* BaMo2O2(P2O7)2 (space group P21/c): r2SCAN+U and HSE06 frequency of the most intense IR-active phonon 963 cm-1, integrated intensity of the strongest infrared absorption band 3897 km/mol, infrared intensity sum 22829 km/mol, highest infrared-active longitudinal optical mode frequency 1268 cm-1
* KCuTe (space group P63/mmc): r2SCAN+rVV10 and r2SCAN frequency of the most intense IR-active phonon 183 cm-1, integrated intensity of the strongest infrared absorption band 102 km/mol, infrared intensity sum 211 km/mol, highest infrared-active longitudinal optical mode frequency 194 cm-1
* MnVO3 (space group P-1): r2SCAN+U and HSE06 frequency of the most intense IR-active phonon 535 cm-1, integrated intensity of the strongest infrared absorption band 1070 km/mol, infrared intensity sum 5574 km/mol, highest infrared-active longitudinal optical mode frequency 781 cm-1
* RbAuS (space group Cmcm): r2SCAN+rVV10 and r2SCAN frequency of the most intense IR-active phonon 320 cm-1, integrated intensity of the strongest infrared absorption band 104 km/mol, infrared intensity sum 265 km/mol, highest infrared-active longitudinal optical mode frequency 345 cm-1
* Cs2Sn(NH2)6 (space group P-3): r2SCAN+rVV10 and r2SCAN frequency of the most intense IR-active phonon 629 cm-1, integrated intensity of the strongest infrared absorption band 1203 km/mol, infrared intensity sum 4156 km/mol, highest infrared-active longitudinal optical mode frequency 3512 cm-1
* Co2TeO3 (space group C2/c): r2SCAN+U and HSE06 frequency of the most intense IR-active phonon 504 cm-1, integrated intensity of the strongest infrared absorption band 983 km/mol, infrared intensity sum 3787 km/mol, highest infrared-active longitudinal optical mode frequency 654 cm-1
* Cr2VSe4 (space group C2/m): r2SCAN and HSE06 frequency of the most intense IR-active phonon 259 cm-1, integrated intensity of the strongest infrared absorption band 359 km/mol, infrared intensity sum 1044 km/mol, highest infrared-active longitudinal optical mode frequency 296 cm-1
* CaAs2O6 (space group P63/mcm): r²SCAN frequency of the most intense IR-active phonon 549 cm-1, integrated intensity of the strongest infrared absorption band 2492 km/mol, infrared intensity sum 5922 km/mol, highest infrared-active longitudinal optical mode frequency 787 cm-1
* InGeSbO6 (space group P42nm): r²SCAN frequency of the most intense IR-active phonon 454 cm-1, integrated intensity of the strongest infrared absorption band 2335 km/mol, infrared intensity sum 7084 km/mol, highest infrared-active longitudinal optical mode frequency 791 cm-1
* Zn3Mo2O9 (space group P21/m): r²SCAN frequency of the most intense IR-active phonon 875 cm-1, integrated intensity of the strongest infrared absorption band 1322 km/mol, infrared intensity sum 8947 km/mol, highest infrared-active longitudinal optical mode frequency 1005 cm-1
* KCa(NH2)3 (space group P21/c): r²SCAN frequency of the most intense IR-active phonon 246 cm-1, integrated intensity of the strongest infrared absorption band 484 km/mol, infrared intensity sum 2475 km/mol, highest infrared-active longitudinal optical mode frequency 3481 cm-1
* CdP2 (cadmium diphosphide) (space group I4122): r²SCAN frequency of the most intense IR-active phonon 156 cm-1, integrated intensity of the strongest infrared absorption band 142 km/mol, infrared intensity sum 427 km/mol, highest infrared-active longitudinal optical mode frequency 433 cm-1
* BaYS2F (space group P4/mmm): r2SCAN+rVV10 and r2SCAN frequency of the most intense IR-active phonon 328 cm-1, integrated intensity of the strongest infrared absorption band 788 km/mol, infrared intensity sum 2514 km/mol, highest infrared-active longitudinal optical mode frequency 518 cm-1
* PtScF6 (space group P-1): r2SCAN and HSE06 frequency of the most intense IR-active phonon 462 cm-1, integrated intensity of the strongest infrared absorption band 1151 km/mol, infrared intensity sum 3508 km/mol, highest infrared-active longitudinal optical mode frequency 667 cm-1
* Li4TaNb3O12 (space group R3): r²SCAN frequency of the most intense IR-active phonon 577 cm-1, integrated intensity of the strongest infrared absorption band 8322 km/mol, infrared intensity sum 30554 km/mol, highest infrared-active longitudinal optical mode frequency 898 cm-1
* Cd2SeS (space group I-42d): r2SCAN+rVV10 and r2SCAN frequency of the most intense IR-active phonon 257 cm-1, integrated intensity of the strongest infrared absorption band 285 km/mol, infrared intensity sum 916 km/mol, highest infrared-active longitudinal optical mode frequency 290 cm-1
* LaCO (space group C2/m): r²SCAN frequency of the most intense IR-active phonon 244 cm-1, integrated intensity of the strongest infrared absorption band 414 km/mol, infrared intensity sum 2089 km/mol, highest infrared-active longitudinal optical mode frequency 526 cm-1
* MgSiAsP (space group Cc): r²SCAN frequency of the most intense IR-active phonon 470 cm-1, integrated intensity of the strongest infrared absorption band 344 km/mol, infrared intensity sum 1627 km/mol, highest infrared-active longitudinal optical mode frequency 498 cm-1
* LiLa2ReO6 (space group P21/c): r2SCAN and HSE06 frequency of the most intense IR-active phonon 300 cm-1, integrated intensity of the strongest infrared absorption band 999 km/mol, infrared intensity sum 9632 km/mol, highest infrared-active longitudinal optical mode frequency 691 cm-1
* Al2VCl8 (space group C2/c): r2SCAN+U+rVV10 and HSE06 frequency of the most intense IR-active phonon 470 cm-1, integrated intensity of the strongest infrared absorption band 636 km/mol, infrared intensity sum 2045 km/mol, highest infrared-active longitudinal optical mode frequency 575 cm-1
* Sr2V2O7 (space group C2/m): r²SCAN frequency of the most intense IR-active phonon 752 cm-1, integrated intensity of the strongest infrared absorption band 3114 km/mol, infrared intensity sum 9590 km/mol, highest infrared-active longitudinal optical mode frequency 965 cm-1
* orthorhombic neodymium orthoferrite: r2SCAN+U and HSE06 frequency of the most intense IR-active phonon 258 cm-1, integrated intensity of the strongest infrared absorption band 623 km/mol, infrared intensity sum 5247 km/mol, highest infrared-active longitudinal optical mode frequency 648 cm-1
* SrCu2O3 (space group Cmmm): PBEsol+U frequency of the most intense IR-active phonon 506 cm-1, integrated intensity of the strongest infrared absorption band 1192 km/mol, infrared intensity sum 3244 km/mol, highest infrared-active longitudinal optical mode frequency 655 cm-1
* Ca2VN3 (space group C2/c): r²SCAN frequency of the most intense IR-active phonon 692 cm-1, integrated intensity of the strongest infrared absorption band 1650 km/mol, infrared intensity sum 8526 km/mol, highest infrared-active longitudinal optical mode frequency 965 cm-1